When C16H14N4O (P2_1, No. 4) is calculated with r²SCAN+rVV10, the electric field gradient Vzz at O is 17.4 ×10²¹ V/m², the oxygen electric field gradient (EFG) asymmetry parameter is 0.72, the absolute value of the nuclear quadrupole coupling constant of oxygen is 10.8 MHz and the highest zero-field quadrupole resonance frequency of the O nuclei is 2.98 MHz. When Sr2MgRh (R3m, No. 160) is calculated with r²SCAN+rVV10, the electric field gradient Vzz at Mg is 2.02 ×10²¹ V/m², the magnesium electric field gradient (EFG) asymmetry parameter is 0.00, the absolute value of the nuclear quadrupole coupling constant of magnesium is 9.71 MHz, the highest zero-field quadrupole resonance frequency of the Mg nuclei is 2.91 MHz, the electric field gradient Vzz at Rh is 1.02 ×10²¹ V/m² and the rhodium electric field gradient (EFG) asymmetry parameter is 0.00. When RuZn3 (I4/mmm, No. 139) is calculated with DFT (r2SCAN), the electric field gradient Vzz at Ru is -9.23 ×10²¹ V/m², the ruthenium electric field gradient (EFG) asymmetry parameter is 0.00, the absolute value of the nuclear quadrupole coupling constant of ruthenium is 103 MHz and the highest zero-field quadrupole resonance frequency of the Ru nuclei is 30.8 MHz. We ran r²SCAN+rVV10 on C24H24FeN6O2Se2 (P-1, No. 2) and found that its electric field gradient Vzz at Se is 54.7 ×10²¹ V/m² and its selenium electric field gradient (EFG) asymmetry parameter is 0.05. We ran DFT (r2SCAN) on NaBiWMoO8 (I-4, No. 82) and found that its electric field gradient Vzz at Na is -0.38 ×10²¹ V/m², its sodium electric field gradient (EFG) asymmetry parameter is 0.00, its absolute value of the nuclear quadrupole coupling constant of sodium is 0.952 MHz, its highest zero-field quadrupole resonance frequency of the Na nuclei is 0.476 MHz, its electric field gradient Vzz at Bi is -1.41 ×10²¹ V/m² and its bismuth electric field gradient (EFG) asymmetry parameter is 0.00. When CaPt3B (P-6m2, No. 187) is calculated with DFT (r2SCAN), the electric field gradient Vzz at Ca is 4.68 ×10²¹ V/m², the calcium electric field gradient (EFG) asymmetry parameter is 0.00, the absolute value of the nuclear quadrupole coupling constant of calcium is 4.61 MHz, the highest zero-field quadrupole resonance frequency of the Ca nuclei is 0.989 MHz, the electric field gradient Vzz at B is -0.51 ×10²¹ V/m² and the boron electric field gradient (EFG) asymmetry parameter is 0.00. We ran r²SCAN+rVV10 on GaBi (P2_1/m, No. 11) and found that its electric field gradient Vzz at Ga is -2.84 ×10²¹ V/m², its gallium electric field gradient (EFG) asymmetry parameter is 0.28, its absolute value of the nuclear quadrupole coupling constant of gallium is 11.7 MHz, its highest zero-field quadrupole resonance frequency of the Ga nuclei is 5.95 MHz, its electric field gradient Vzz at Bi is 19.1 ×10²¹ V/m² and its bismuth electric field gradient (EFG) asymmetry parameter is 0.48. When PdV2Te6 (C2/m, No. 12) is calculated with r²SCAN+rVV10, the electric field gradient Vzz at Pd is -1.33 ×10²¹ V/m², the palladium electric field gradient (EFG) asymmetry parameter is 0.91, the absolute value of the nuclear quadrupole coupling constant of palladium is 21.3 MHz, the highest zero-field quadrupole resonance frequency of the Pd nuclei is 5.71 MHz, the electric field gradient Vzz at V is -1.21 ×10²¹ V/m² and the vanadium electric field gradient (EFG) asymmetry parameter is 0.42. We ran DFT (r2SCAN) on Ba2MgZn4Sn3 (P-4m2, No. 115) and found that its electric field gradient Vzz at Ba is 4.80 ×10²¹ V/m², its barium electric field gradient (EFG) asymmetry parameter is 0.88, its absolute value of the nuclear quadrupole coupling constant of barium is 27.4 MHz, its highest zero-field quadrupole resonance frequency of the Ba nuclei is 15.4 MHz, its electric field gradient Vzz at Mg is -1.36 ×10²¹ V/m² and its magnesium electric field gradient (EFG) asymmetry parameter is 0.00. When SrCu3Pd4O12 (Im-3, No. 204) is calculated with r²SCAN+U, the electric field gradient Vzz at Sr is 0.00 ×10²¹ V/m², the electric field gradient Vzz at Cu is -8.02 ×10²¹ V/m², the copper electric field gradient (EFG) asymmetry parameter is 0.16, the absolute value of the nuclear quadrupole coupling constant of copper is 42.6 MHz, the highest zero-field quadrupole resonance frequency of the Cu nuclei is 21.4 MHz and the electric field gradient Vzz at O is -16.1 ×10²¹ V/m². When Ba6Ge2ON (Fm-3m) is calculated with r²SCAN+rVV10, the electric field gradient Vzz at N is 0.00 ×10²¹ V/m². When Ta3WRu2 (P4/mmm, No. 123) is calculated with DFT (r2SCAN), the electric field gradient Vzz at W is 19.8 ×10²¹ V/m², the tungsten electric field gradient (EFG) asymmetry parameter is 0.00, the electric field gradient Vzz at Ru is -5.07 ×10²¹ V/m², the ruthenium electric field gradient (EFG) asymmetry parameter is 0.00, the absolute value of the nuclear quadrupole coupling constant of ruthenium is 56.4 MHz and the highest zero-field quadrupole resonance frequency of the Ru nuclei is 16.9 MHz. When KAg2Be2F7 (R32, No. 155) is calculated with DFT (r2SCAN), the electric field gradient Vzz at Be is 0.47 ×10²¹ V/m², the beryllium electric field gradient (EFG) asymmetry parameter is 0.00, the absolute value of the nuclear quadrupole coupling constant of beryllium is 0.601 MHz and the highest zero-field quadrupole resonance frequency of the Be nuclei is 0.300 MHz. When Mg2Rh3As (R-3m, No. 166) is calculated with DFT (r2SCAN), the electric field gradient Vzz at Mg is -1.07 ×10²¹ V/m², the magnesium electric field gradient (EFG) asymmetry parameter is 0.00, the absolute value of the nuclear quadrupole coupling constant of magnesium is 5.17 MHz, the highest zero-field quadrupole resonance frequency of the Mg nuclei is 1.55 MHz, the electric field gradient Vzz at Rh is -7.03 ×10²¹ V/m² and the rhodium electric field gradient (EFG) asymmetry parameter is 0.21. When Ti6Au2ON (Fm-3m, No. 225) is calculated with DFT (r2SCAN), the electric field gradient Vzz at N is 0.00 ×10²¹ V/m². We ran DFT (r2SCAN) on Th2CoNiSi4 (Amm2, No. 38) and found that its electric field gradient Vzz at Co is -0.20 ×10²¹ V/m², its cobalt electric field gradient (EFG) asymmetry parameter is 0.74, its absolute value of the nuclear quadrupole coupling constant of cobalt is 1.98 MHz, its highest zero-field quadrupole resonance frequency of the Co nuclei is 0.400 MHz, its electric field gradient Vzz at Ni is -0.07 ×10²¹ V/m² and its nickel electric field gradient (EFG) asymmetry parameter is 0.37. We ran r²SCAN+rVV10 on C16H13BBrNO2 (P2_1, No. 4) and found that its electric field gradient Vzz at B is 2.89 ×10²¹ V/m², its boron electric field gradient (EFG) asymmetry parameter is 0.62, its absolute value of the nuclear quadrupole coupling constant of boron is 2.84 MHz, its highest zero-field quadrupole resonance frequency of the B nuclei is 1.51 MHz, its electric field gradient Vzz at N is -9.30 ×10²¹ V/m² and its nitrogen electric field gradient (EFG) asymmetry parameter is 0.22. We ran DFT (r2SCAN) on Na1.5Li1.5AlF6 garnet and found that its electric field gradient Vzz at F is 6.01 ×10²¹ V/m² and its fluorine electric field gradient (EFG) asymmetry parameter is 0.13. When LiMnTiO4 (C2/c, No. 15) is calculated with r²SCAN+U, the electric field gradient Vzz at Li is -0.051 ×10²¹ V/m², the lithium electric field gradient (EFG) asymmetry parameter is 0.25, the absolute value of the nuclear quadrupole coupling constant of lithium is 0.049 MHz, the highest zero-field quadrupole resonance frequency of the Li nuclei is 0.025 MHz, the electric field gradient Vzz at Mn is 3.00 ×10²¹ V/m² and the manganese electric field gradient (EFG) asymmetry parameter is 0.61. When SrCuAgSn2 (I-4m2, No. 119) is calculated with DFT (r2SCAN), the electric field gradient Vzz at Sr is 0.87 ×10²¹ V/m², the strontium electric field gradient (EFG) asymmetry parameter is 0.00, the absolute value of the nuclear quadrupole coupling constant of strontium is 6.40 MHz, the highest zero-field quadrupole resonance frequency of the Sr nuclei is 1.07 MHz, the electric field gradient Vzz at Cu is -0.50 ×10²¹ V/m² and the copper electric field gradient (EFG) asymmetry parameter is 0.00. When Sr3Pd2Sn7 (Cmmm, No. 65) is calculated with DFT (r2SCAN), the electric field gradient Vzz at Pd is -2.16 ×10²¹ V/m², the palladium electric field gradient (EFG) asymmetry parameter is 0.01, the absolute value of the nuclear quadrupole coupling constant of palladium is 34.5 MHz and the highest zero-field quadrupole resonance frequency of the Pd nuclei is 10.3 MHz. When NaY3F10 (Fm-3m, No. 225) is calculated with DFT (r2SCAN), the electric field gradient Vzz at Na is 0.00 ×10²¹ V/m², the electric field gradient Vzz at Y is 5.17 ×10²¹ V/m² and the yttrium electric field gradient (EFG) asymmetry parameter is 0.00. When Hf2Ta2C3 (C2/m) is calculated with DFT (r2SCAN), the electric field gradient Vzz at Hf is -15.5 ×10²¹ V/m², the hafnium electric field gradient (EFG) asymmetry parameter is 0.40, the absolute value of the nuclear quadrupole coupling constant of hafnium is 1261 MHz, the highest zero-field quadrupole resonance frequency of the Hf nuclei is 266 MHz, the electric field gradient Vzz at Ta is 10.8 ×10²¹ V/m² and the tantalum electric field gradient (EFG) asymmetry parameter is 0.18. When Y3Rh (Pnma) is calculated with DFT (r2SCAN), the electric field gradient Vzz at Rh is 10.2 ×10²¹ V/m² and the rhodium electric field gradient (EFG) asymmetry parameter is 0.49.